Computed values

Q: What does SevenNet-0 (machine-learned potential) give for WCr5 (Cmmm)?
A: The cell volume (Z = 2) is 148.8 Å³.

Q: What does DFT-PBEsol give for Al3AsGaP3 (Cm)?
A: The cell volume is 335.5 Å³ and the number of formula units Z is 2.

Q: What does DFT-r2SCAN give for F8Hg3MoO2Ti (P21)?
A: The cell volume is 519.6 Å³ and the number of formula units Z is 2.

Q: What does SevenNet-l3i5 (machine-learned potential) give for AlNbRhRu (I-4m2)?
A: The cell volume (8 atoms) is 120.6 Å³.

Task: estimate the DFT-r2SCAN result for IPZn2 (P-4m2).
Answer: cell volume 101.7 Å³ and number of formula units Z 1

Task: estimate the DFT-r2SCAN result for palladium sesquioxide (R-3c).
Answer: cell volume (hexagonal axes, Z = 6) 340.8 Å³ and volume per atom 11.36 Å³

Task: estimate the PET-OMat-S (machine-learned potential) result for B1 sodium hydride.
Answer: cell volume (Z = 4) 112.8 Å³

Task: estimate the HSE06+D3(BJ) result for C6Cl4F8N2O6 (P-1).
Answer: cell volume (Z = 1) 394.9 Å³